| Compound | Space group | Theory | Result |
|---|---|---|---|
| ReMo3S8 | Imm2 | optB88-vdW | unit cell volume (Z = 2) 442.2 Å³ |
| PbGe11 | P3m1 | GFN1-xTB (tight binding) | unit cell volume 306.5 Å³; number of atoms in the cell 12 |
| MgCd5S4Se2 | Cm | WC | unit cell volume (24 atoms) 608.6 Å³; volume per atom 25.36 Å³ |
| W2Mo | Cmcm | EAM (force field) | unit cell volume (12 atoms) 190.7 Å³; volume per atom 15.89 Å³ |
| CsAlAs2Se5 | P1 | r²SCAN | unit cell volume (9 atoms) 286.2 Å³ |
| germanium nitride | P-43m | r²SCAN | unit cell volume 81.69 Å³; number of formula units Z 1 |
| rocksalt niobium monocarbide | - | GGA-PBEsol | cell volume 88.44 Å³; number of atoms in the cell 8 |
| ReFe3N | Pm-3m | MACE-MPA-0 (machine-learned potential) | conventional cell volume (Z = 1) 53.02 Å³ |
| Mo2Sn2S5Se3 | Cm | rev-vdW-DF2 | unit cell volume (24 atoms) 543.1 Å³; volume per atom 22.63 Å³ |
| V2Nb3MoC4 | P3m1 | GGA-PBEsol | unit-cell volume (Z = 1) 119.5 Å³ |
| HfSe | I41md | GGA-PBEsol | volume of the conventional unit cell 150.6 Å³; number of formula units Z 4; volume per atom 18.83 Å³ |
| rocksalt barium oxide | Fm-3m | rigid-ion Morse (force field) | conventional cell volume 166.5 Å³; number of atoms in the cell 8 |
| Cs2BaHgCl6 | Fm-3m | r2SCAN+rVV10 | cell volume V (Z = 4) 1397 Å³ |
| Sc4Ti2O3N3 | P-3m1 | r²SCAN | unit cell volume 126.1 Å³; number of formula units Z 1 |
| Sr2Ag6Al3Ga | P-6m2 | r²SCAN | unit cell volume (12 atoms) 248.1 Å³ |
| InAlS3 | R32 | PET-MAD-S 1.6+D3(BJ) (machine-learned potential) | volume of the unit cell (hexagonal axes) 582.3 Å³; number of atoms in the cell 30 |
| Zr4TaB2 | Pm | r²SCAN | volume of the conventional unit cell 1307 Å³; number of atoms in the cell 77 |
| SnPbSi2Se6 | P312 | rVV10 | unit cell volume 277.4 Å³; number of atoms in the cell 10; volume per atom 27.74 Å³ |
| Pt3PdGe4 | Pm | r²SCAN | volume of the conventional unit cell 130.9 Å³; number of atoms in the cell 8; volume per atom 16.37 Å³ |
| MgV3O7 | Pnma | r2SCAN+U | unit cell volume 526.7 Å³; number of formula units Z 4 |
| Ti3Ni2AgAl15 | Cm | r²SCAN | volume of the unit cell (Z = 2) 652.7 Å³ |
| Bi2SbAsSe2Te4 | Pm | r2SCAN+rVV10 | volume of the conventional unit cell 311.2 Å³; number of atoms in the cell 10 |
| tungsten hexachloride | R-3 | DFT-LDA | volume of the conventional unit cell (hexagonal axes, Z = 3) 476.7 Å³ |
| Ga5AlN6 | P3m1 | AM05 | unit cell volume (12 atoms) 136.1 Å³; volume per atom 11.35 Å³ |